| crystal | symmetry | theory | remark | result |
|---|---|---|---|---|
| amorphous Ta0.7Al0.3O1.89N0.21 on 4H-SiC | - | r2SCAN with hybrid band edges | a learned potential made the glass; this method failed a lab check: barrier for electrons | electron barrier 0.271 eV |
| Cu6NiPt12 | #148 | DFT-r2SCAN | - | electrons per atom (filled shells, Ni 3d) 8.8; band centre from the Fermi level (filled shells, Ni 3d) -1.74 eV; electrons per atom (filled shells, Pt 5d) 9.0; band centre from the Fermi level (filled shells, Pt 5d) -3.41 eV; electrons per atom (filled shells, Cu 3d) 9.7; band centre from the Fermi level (filled shells, Cu 3d) -2.37 eV |
| BeCdSe2 | #26 | DFT-r2SCAN | - | hole mass (harmonic mean over directions) 0.434 m_e |
| Ba2GeTe4 | #40 | r2SCAN+rVV10 | - | calculated least direct gap 1.04 eV; calculated band gap with spin-orbit coupling 0.70 eV |
| Ni3Ti2 | #12 | DFT-r2SCAN | - | formation energy -0.35 eV per atom |
| S8ScTa4 | #194 | DFT-r2SCAN | - | interband ε2 (3 eV) 7.6; interband ε2 (5 eV) 8.3 |
| Co4CuTi | #216 | DFT-r2SCAN | - | elastic constant (C11) 239 GPa; elastic constant (C12) 146 GPa; elastic constant (C44) 79.4 GPa |
| Cs3La3Te8U | #166 | r2SCAN+rVV10 | - | energy above hull 33 meV/atom; cohesive energy 4.32 eV/atom; density 5.12 g/cm³; formation energy with spin-orbit coupling -1.579 eV/atom |